When CrB-type ThRu is calculated with DFT-r2SCAN, the N(EF) is 0.60 per eV per atom. We ran r²SCAN+rVV10 on GaSiTe4 (I-4) and found that its N(EF) is 0.96 per eV per atom. When Hf2TiRh9 (P4/mmm) is calculated with DFT-r2SCAN, the N(EF) is 0.84 per eV per atom. When HfCu4Al8 (I4/mmm) is calculated with DFT-r2SCAN, the N(EF) is 0.27 per eV per atom. When Sr2Au2Ga (C2/c) is calculated with DFT-r2SCAN, the N(EF) is 0.64 per eV per atom. When La2PtZn (Amm2) is calculated with DFT-r2SCAN, the N(EF) is 0.77 per eV per atom. When LaMg5Sn2 (Immm) is calculated with DFT-r2SCAN, the N(EF) is 0.38 per eV per atom. We ran DFT-r2SCAN on CuCrHfS4 (P21/m) and found that its N(EF) is 0.24 per eV per atom. We ran DFT-r2SCAN on LaPd4CuSn2 (R-3m) and found that its N(EF) is 0.53 per eV per atom. When SrFeC (P4/nmm) is calculated with r²SCAN+rVV10, the N(EF) is 0.25 per eV per atom. We ran DFT-r2SCAN on CmAg5 (F-43m) and found that its N(EF) is 0.53 per eV per atom. When TaNb3Zn8 (P3m1) is calculated with DFT-r2SCAN, the N(EF) is 0.37 per eV per atom. When Ni6Cu3Zn (Cm) is calculated with DFT-r2SCAN, the N(EF) is 0.82 per eV per atom. We ran DFT-r2SCAN on Sr2LaRhO6 (P2_1/c) and found that its N(EF) is 0.34 per eV per atom. We ran DFT-r2SCAN on Ta4Mo3Cr (P4/mmm) and found that its N(EF) is 0.72 per eV per atom. When RaCaAs2 (P-6m2) is calculated with r²SCAN+rVV10, the N(EF) is 0.016 per eV per atom. When Hf2Ni3Al (P63/mmc) is calculated with DFT-r2SCAN, the N(EF) is 0.78 per eV per atom. We ran DFT-r2SCAN on ScNi2Pd (P4/mmm) and found that its N(EF) is 0.79 per eV per atom. When ScPd15Zn4 (P4/mmm) is calculated with DFT-r2SCAN, the N(EF) is 0.96 per eV per atom. We ran DFT-r2SCAN on Ni3CoS4 (P-43m) and found that its N(EF) is 0.62 per eV per atom. We ran r²SCAN+rVV10 on Ba2SrBi2 (P4/mbm) and found that its N(EF) is 0.081 per eV per atom. We ran DFT-r2SCAN on Ni14CuSi (Amm2) and found that its N(EF) is 1.02 per eV per atom. When TmWC2 (Pnma) is calculated with DFT-r2SCAN, the N(EF) is 0.28 per eV per atom. When Ca2Rh3CuAs4 (P-4m2) is calculated with DFT-r2SCAN, the N(EF) is 0.55 per eV per atom.